formula & symmetry & functional & remark & result \\
\hline
Gd3In & Pm-3m & DFT-PBE & - & volume of the unit cell (Z = 1) 117.7 Å³ \\
CuSrGe & P6$_{3}$/mmc, hexagonal & DFT-r2SCAN & - & volume of the unit cell (6 atoms) 140.3 Å³ \\
Be$_{3}$TiZr$_{2}$Si$_{3}$ & P6$_{3}$/mcm, hexagonal & DFT-r2SCAN & - & volume of the unit cell (Z = 2) 251.3 Å³ \\
Sr3WO6 & P1 & r²SCAN+U & - & volume of the unit cell 859.8 Å³; number of formula units Z 6 \\
epsilon-iron monosilicide & - & SevenNet-0 (machine-learned potential) & - & volume of the unit cell 88.01 Å³; number of formula units Z 4; volume per atom 11.00 Å³ \\
AlMg$_{5}$Ag$_{4}$ & P4/mmm, tetragonal & DFT-PBEsol & - & volume of the unit cell 180.3 Å³; number of atoms in the cell 10 \\
Al$_{4}$Ni & R$\bar{3}$m, rhombohedral & vdW-DF2 & doubtful: it relaxed to a cell whose proportions differ from the given one's by over 8% & volume of the unit cell (hexagonal axes, Z = 3) 234.4 Å³; volume per atom 15.62 Å³ \\
Al3InP2AsSb & Pm & revTPSS & - & volume of the unit cell (8 atoms) 196.0 Å³; volume per atom 24.50 Å³ \\